{"compound": "Y6CoTe2", "space_group": "Amm2", "method": "r²SCAN+rVV10", "conventional cell volume (18 atoms) [Å³]": 477.9}
{"compound": "Zr4Ta2Si5", "space_group": "C2/m", "method": "r²SCAN", "conventional cell volume (22 atoms) [Å³]": 435.0}
{"compound": "MnCoRh2", "space_group": "P4/mmm", "method": "r²SCAN", "conventional cell volume (Z = 1) [Å³]": 54.32, "volume per atom [Å³]": 13.58}
{"compound": "La2NiRu2", "space_group": "Immm", "method": "r²SCAN", "conventional cell volume [Å³]": 210.4, "number of formula units Z": 2, "volume per atom [Å³]": 21.04}
{"compound": "CdSnSb2", "space_group": "I-42d", "method": "r²SCAN+rVV10", "conventional cell volume (16 atoms) [Å³]": 551.7, "volume per atom [Å³]": 34.48}
{"compound": "BaMnN3", "space_group": "Cmcm", "method": "HISS+SOC", "conventional cell volume (Z = 4) [Å³]": 287.9}
{"compound": "La2SeS2", "space_group": "Pnma", "method": "r²SCAN", "conventional cell volume (20 atoms) [Å³]": 525.0}
{"compound": "KCoO2", "space_group": "I-42d", "method": "HSE", "conventional cell volume [Å³]": 240.8, "number of atoms in the cell": 16}
{"compound": "clinopyroxene MnGeO3", "method": "r²SCAN+U", "conventional cell volume (40 atoms) [Å³]": 476.8, "volume per atom [Å³]": 11.92}
{"compound": "TaFeSi", "space_group": "Pnma", "method": "GGA-PBEsol", "conventional cell volume (12 atoms) [Å³]": 156.5, "volume per atom [Å³]": 13.04}
{"compound": "Cu2HgSiS4", "space_group": "I-4", "method": "PET-MAD-S 1.6 (machine-learned potential)", "conventional cell volume [Å³]": 309.1, "number of atoms in the cell": 16, "volume per atom [Å³]": 19.32}
{"compound": "Sc2Cl2IBr3", "space_group": "P1", "method": "LDA", "conventional cell volume [Å³]": 228.8, "number of formula units Z": 1}
{"compound": "CsMnHP3O10", "space_group": "C2", "method": "r²SCAN+U", "conventional cell volume [Å³]": 469.1, "number of atoms in the cell": 32}
{"compound": "SrAgCu2Sb2", "space_group": "P-3m1", "method": "PET-MAD-S 1.6 (machine-learned potential)", "conventional cell volume [Å³]": 132.7, "number of atoms in the cell": 6, "volume per atom [Å³]": 22.12}
{"compound": "Sr2TlInCl6", "space_group": "R3", "method": "vdW-DF-cx", "conventional cell volume (hexagonal axes, 30 atoms) [Å³]": 985.7}
{"compound": "Na3YBi2S6", "space_group": "C2/m", "method": "r²SCAN", "conventional cell volume (24 atoms) [Å³]": 564.2}
{"compound": "HfCO4", "space_group": "Cc", "method": "GGA-PBE", "conventional cell volume (Z = 4) [Å³]": 353.3}
{"compound": "Li4Y3SbS8", "space_group": "R-3m", "method": "r²SCAN", "conventional cell volume (hexagonal axes) [Å³]": 982.1, "number of formula units Z": 3, "volume per atom [Å³]": 20.46}
{"compound": "Nb2MoRu9", "space_group": "P-3m1", "method": "HSEsol", "conventional cell volume (12 atoms) [Å³]": 165.8}
{"compound": "LuCo", "space_group": "Cmcm", "method": "r²SCAN", "conventional cell volume [Å³]": 147.5, "number of atoms in the cell": 8}
{"compound": "Ag2MgO4", "space_group": "I41/a", "method": "r²SCAN", "conventional cell volume [Å³]": 318.4, "number of formula units Z": 4}
{"compound": "ThB6", "space_group": "Pm-3m", "method": "r²SCAN", "conventional cell volume (Z = 1) [Å³]": 69.34}
{"compound": "IrAg", "space_group": "P-6m2", "method": "revPBE", "conventional cell volume [Å³]": 32.37, "number of formula units Z": 1}
{"compound": "SnGeSi2O8", "space_group": "Cmm2", "method": "AM05", "conventional cell volume [Å³]": 226.4, "number of atoms in the cell": 24, "volume per atom [Å³]": 9.432}
{"compound": "TaNbCN", "space_group": "Pmm2", "method": "GGA-PBE", "conventional cell volume (4 atoms) [Å³]": 44.91}
{"compound": "Cs3AgAuCl2Br3", "space_group": "I4mm", "method": "optB88-vdW", "conventional cell volume [Å³]": 743.1, "number of atoms in the cell": 20}
{"compound": "Zr2As", "space_group": "P63/mmc", "method": "r²SCAN", "conventional cell volume (Z = 2) [Å³]": 116.0, "volume per atom [Å³]": 19.34}
{"compound": "Rb2Zn3SiAs4", "space_group": "Ibam", "method": "r²SCAN+rVV10", "conventional cell volume (40 atoms) [Å³]": 954.4, "volume per atom [Å³]": 23.86}
{"compound": "ScAuO2", "space_group": "R-3m", "method": "r²SCAN", "conventional cell volume (hexagonal axes, 12 atoms) [Å³]": 166.8}
{"compound": "BrI", "space_group": "F-43m", "method": "rev-vdW-DF2", "conventional cell volume (Z = 4) [Å³]": 396.5, "volume per atom [Å³]": 49.56}
{"compound": "PdPtBi2", "space_group": "P-3m1", "method": "r²SCAN", "conventional cell volume (Z = 1) [Å³]": 91.32}
{"compound": "AlHfVO6", "space_group": "P21/c", "method": "r²SCAN", "conventional cell volume (Z = 4) [Å³]": 473.4}